DFT results

| crystal | symmetry | method | remark | result |
|---|---|---|---|---|
| CsAuCl2 | Cccm, No. 66 | r2SCAN+rVV10 | - | volume of the conventional unit cell 514.7 Å³; number of atoms in the cell 16 |
| Mg2SCl2 | P-3m1, No. 164 | r2SCAN+rVV10 | - | unit-cell volume 100.6 Å³; number of formula units Z 1 |
| CoAgAl2 | P4mm, No. 99 | EAM (force field) | - | cell volume V (4 atoms) 63.28 Å³ |
| Mn3FeB4 | Pm, No. 6 | DFT (PBEsol) | - | cell volume V (8 atoms) 64.06 Å³; volume per atom 8.007 Å³ |
| GST124 | R3m, No. 160 | rev-vdW-DF2 | - | cell volume V (hexagonal axes) 654.7 Å³; number of formula units Z 3; volume per atom 31.18 Å³ |
| potassium peroxide | P6_3/mmc, No. 194 | SevenNet-l3i5 (machine-learned potential) | - | unit cell volume 145.8 Å³; number of atoms in the cell 8 |
| CaPtGe2Si | I4mm, No. 107 | DFT (r2SCAN) | - | unit-cell volume (10 atoms) 189.8 Å³ |
| Au3In2Ga | Cmcm | DFT (r2SCAN) | - | cell volume V 499.7 Å³; number of atoms in the cell 24; volume per atom 20.82 Å³ |
| MgCd2ZnTe4 | R3m, No. 160 | DFT (PBEsol) | - | volume of the unit cell (hexagonal axes) 777.1 Å³; number of formula units Z 3 |
| Ga4SeS3 | Cm, No. 8 | MACE-MPA-0+D3(BJ) (machine-learned potential) | - | unit cell volume (16 atoms) 365.6 Å³; volume per atom 22.85 Å³ |
| GeSb2Se4 | R-3m, No. 166 | DFT (PBEsol) | - | volume of the conventional unit cell (hexagonal axes) 492.6 Å³; number of atoms in the cell 21; volume per atom 23.46 Å³ |
| KAlBiH | P3m1, No. 156 | DFT (r2SCAN) | - | conventional cell volume 105.4 Å³; number of formula units Z 1 |
| SrCu2O2 | I4_1/amd, No. 141 | rigid-ion Morse (force field) | doubtful: it relaxed to a cell whose proportions differ from the given one's by over 8% | unit cell volume (20 atoms) 273.5 Å³ |
| CdZnGe2O6 | R3, No. 146 | DFT (PBEsol) | - | unit-cell volume (hexagonal axes, 30 atoms) 327.7 Å³ |
| KTlH2Cl4 | I422 | DFT-LDA | - | volume of the unit cell (Z = 2) 345.1 Å³ |
| Hf4As8O27 | P1, No. 1 | DFT (r2SCAN) | - | cell volume V (39 atoms) 622.8 Å³ |
| CdHg3SeTe3 | R3m, No. 160 | DFT (PBEsol) | - | unit-cell volume (hexagonal axes) 790.2 Å³; number of formula units Z 3; volume per atom 32.92 Å³ |
| B19 TiPt | Pmma | OFR2 | - | cell volume 60.84 Å³; number of atoms in the cell 4 |
| WCuSi | Cmcm, No. 63 | DFT (r2SCAN) | - | unit cell volume 301.4 Å³; number of atoms in the cell 24 |
| TiRh2Al5 | P2/m, No. 10 | MACE-MPA-0 (machine-learned potential) | - | volume of the conventional unit cell (Z = 1) 117.4 Å³ |
| Ta3Ru2In3 | P-62m, No. 189 | PET-MAD-S 1.6 (machine-learned potential) | - | unit-cell volume (8 atoms) 144.6 Å³; volume per atom 18.07 Å³ |
| EuGdSe2 | R-3m, No. 166 | r2SCAN+rVV10 | - | volume of the conventional unit cell (hexagonal axes) 310.1 Å³; number of formula units Z 3 |
| HfPd2Pt | P4/mmm, No. 123 | DFT (r2SCAN) | - | unit-cell volume (4 atoms) 63.48 Å³ |
| CoZn3 | I4/mmm, No. 139 | MACE-MPA-0 (machine-learned potential) | - | cell volume 103.7 Å³; number of formula units Z 2 |